Simulation summary

| crystal | space group | system | theory | remark | result |
|---|---|---|---|---|---|
| Na₂S₂O₇ | P-1, no. 2 | at 300 kelvin | r²SCAN | - | median free path ℓ of the phonons that carry heat 3.6 nm; median speed of heat-carrying phonons 2.3 km s⁻¹; median τph (heat carriers) 1.7 ps |
| Pm-3m LuPd(100) on top of Fm-3m TaN(100) | - | - | r2SCAN+rVV10 | - | interfacial work of separation 2.76 J/m2; minimum distance across the interface d_min 2.25 Å; contact potential difference Φ(LuPd) − Φ(TaN) 0.396 eV |
| Al4Se3S3 | Cm | - | TASK | doubtful | reciprocal of the direction-averaged inverse hole effective mass 0.749 m0 |
| BeCdSi₂As₄ | I-4, no. 82 | - | HSE06 with spin–orbit coupling | - | a-axis electrical conductivity per relaxation time σ/τ of the undoped material at 900 K 0.00026 ×10¹⁸ per Ω m s; σcc/τ at zero doping and T = 900 K 0.00024 ×10¹⁸ per Ω m s |
| Ag₂Au₃ | C2/m, no. 12 | - | r²SCAN | - | average volume of silver atoms by Bader partitioning 15.8 Å³; average volume of gold atoms by Bader partitioning 18.5 Å³ |
| TmNiB₄ | Pbam, no. 55 | - | r²SCAN | - | K0 212 GPa |
| ordered Hg₀.₅Cd₀.₅S | Pmn2₁, no. 31 | Li_{Cd} | HSE06 | - | (+/−) CTL above the VBM 0.39 eV; (+/−) CTL below the CBM 0.85 eV |
| LaScAgAl | F-43m | - | r²SCAN | - | partial DOS of La 5d states at EF per eV and La atom 1.12; partial DOS of La 4f states at EF per eV and La atom 0.081; partial DOS of Sc 3d states at EF per eV and Sc atom 1.42; partial DOS of Ag 4d states at EF per eV and Ag atom 0.12; partial DOS of Al 3p states at EF per eV and Al atom 0.26 |
| TiCoRhZn | F-43m, no. 216 | - | r2SCAN with spin–orbit coupling | - | μ_orb of Rh (spins ∥ a) 0.004 μB |
| Bi₂MnSe₄ | C2/m, no. 12 | - | r2SCAN+rVV10 | - | effective hole mass along a direction tilted 13° from the c axis 0.49 m0; effective hole mass along a direction tilted 13° from the normal to the b–c plane 0.68 m0; hole eff. mass (b direction) 0.90 m0 |
| Ni6SnGe | P4/mmm | - | r²SCAN | - | enthalpy of formation -0.18 eV atom⁻¹ |
| WNi₆Al | P4/mmm, no. 123 | - | r²SCAN | - | EFG Vzz (W) 5.60 ×10²¹ V/m²; asymmetry parameter η of the W EFG tensor 0.00; EFG Vzz (Al) 0.06 ×10²¹ V/m²; asymmetry parameter η of the Al EFG tensor 0.00; unsigned quadrupole coupling constant (QCC) of Al 0.202 MHz; maximum aluminum nuclear quadrupole resonance (NQR) frequency 0.060 MHz |
| I4/mcm TiSb₂(112)/R-3 NaBiO₃(0001) | - | - | r2SCAN+rVV10 with HSE06 band edges | this method failed a lab check: a barrier's change between two metals on one substrate | n-type SBH -0.75 eV; p-type SBH 3.38 eV |
| F-43m SiGe(110) on top of P6₃cm GdInO₃(11-20) | - | - | r2SCAN+rVV10 | - | interfacial work of separation 1.46 J/m2; minimum distance across the interface d_min 1.64 Å; interfacial dipole 1.00 eV |
| Rh₂GeSb | P2₁/m, no. 11 | - | r²SCAN | - | CIE L* 78; CIELAB a* (+ red, − green) -1; CIELAB b* 4; chroma in the CIE L*a*b* colour space 4 |
| Hf₃B₂ | P4/mbm, no. 127 | - | r²SCAN | - | enthalpy of formation -0.48 eV atom⁻¹ |
| Sc₂SiTe | I4₁/amd, no. 141 | temperature: 300 | Boltzmann equation in r2SCAN | without scattering by electrons; metallic, and in good metals electrons carry most of the heat; the lattice part leaves out scattering by electrons, so may be too high | orientation-averaged phonon thermal conductivity at 300 K from r²SCAN Boltzmann transport calculations 10.69 W m-1 K-1; minimum over directions of the lattice thermal conductivity κl at 300 K from r2SCAN Boltzmann transport 7.28 W m-1 K-1; ratio of maximum to minimum directional lattice thermal conductivity at 300 K from the Boltzmann transport equation with the r2SCAN functional 1.70 |
| Fe2TiO5 | C2 | - | r2SCAN+U | - | shear modulus μ 85 GPa; Young's modulus 223 GPa |
| Sr₃Ca₃SnS₈ | R-3m, no. 166 | - | PBEsol | - | reciprocal of the direction-averaged inverse hole effective mass 0.548 m0; arithmetic mean of the Voigt and Reuss shear moduli 31.12 GPa; aggregate Young's modulus Y (VRH) 77.36 GPa; C11 87.88 GPa; C12 27.72 GPa |
| Li₂SrPaF₈ | I-4, no. 82 | - | r²SCAN | - | average net Bader charge per Li atom 0.92 e; average net Bader charge per Sr atom 1.73 e; average net Bader charge per Pa atom 2.96 e; average net Bader charge per F atom -0.82 e |
| MgAu₂Al | P6₃/mmc, no. 194 | - | WC | - | D(E) averaged from about 0.4 eV below to about 0.4 eV above EF 0.218 states/eV per atom |
| BaAu₂Bi₂ | P4/nmm, no. 129 | - | r2SCAN+rVV10 | - | real part of the dielectric function at 633 nm -0.46; dielectric loss factor ε″ at 633 nm wavelength 20 |
| L21 TiCu₂Al | - | - | HSE03 | - | D(E) averaged from about 0.4 eV below to about 0.4 eV above EF 0.345 states/eV per atom |
| Gd₂Si₂O₇ | C2/m, no. 12 | - | HSE06 | - | computed Eg^dir 6.39 eV |
| LaYO₃ | C2, no. 5 | - | r2SCAN shifted to the HSE06 gap | - | E_onset (direct absorption, α = 1/μm) 5.13 eV; computed optical absorption onset relative to Eg 0.29 eV; E_onset (direct absorption, α = 10/μm) 5.95 eV; α_dir(589 nm) 0.00 per μm; ideal PCE at 0.5 μm absorber thickness (direct transitions only) 0.0 % |
| PrMo₆Se₈ | R-3, no. 148 | - | r²SCAN | - | Pr 5d orbital occupancy per atom 1.8; Mo 4d orbital occupancy per atom 5.2; molybdenum 4d band centre (filled states only, Fermi level at zero) -2.45 eV; Se 4p orbital occupancy per atom 4.4; selenium 4p band centre (filled states only, Fermi level at zero) -3.53 eV |
| GaSiTe₃ | P-31m, no. 162 | hole carriers | HSE06 with spin–orbit coupling | - | (S²σ/τ)_max at T = 300 K subject to abs(S) ≥ 100 μV/K 4.0 ×10¹⁰ W/(m K² s) |
| SrCaSe2 | P63/mmc | - | r2SCAN with spin–orbit coupling | - | spin splitting of the valence band 0.00 meV; valence-band linear Rashba/Dresselhaus spin-splitting coefficient 0.00 eV Å; conduction-band spin splitting Δc 0.00 meV; spin-splitting coefficient α for conduction electrons 0.00 eV Å |
| Mg₅In₄Ga₂ | Pbam, no. 55 | - | r²SCAN | - | EFG Vzz (Ga) 3.14 ×10²¹ V/m²; asymmetry parameter η of the Ga EFG tensor 0.72; unsigned quadrupole coupling constant (QCC) of Ga 13.0 MHz; maximum gallium nuclear quadrupole resonance (NQR) frequency 7.03 MHz |
| danburite (CaSi₂B₂O₈) | - | (001)-oriented surface, CaB₂O₃ termination above 2 O | r²SCAN | - | shift of the outer B atoms toward the vacuum, relative to the slab midplane -0.33 Å; shift of the outer Ca atoms toward the vacuum, relative to the slab midplane -0.09 Å; shift of the outer O atoms toward the vacuum, relative to the slab midplane 0.04 Å |
| SrPdSi | P2₁3, no. 198 | - | r²SCAN | - | TCR at 300 K 0.37 % per K; ρ(77 K) 4.5 micro-ohm cm; 8 nm wire resistivity at 300 K along the best of three axes 68 micro-ohm cm; current-weighted carrier mean free path ℓ (300 K) 15 nm; Drude momentum relaxation time at 300 K 26 fs; electronic thermal conductivity from the Wiedemann–Franz law at 300 K 25 W m-1 K-1 |
| BaCaTi₂O₆ | Amm2, no. 38 | - | r²SCAN | - | crystallographic density Dx 4.82 g/cm3; decomposition energy ΔEd (compound minus competing phases) 31 meV atom⁻¹; cohesive energy (E_coh) 6.45 eV atom⁻¹ |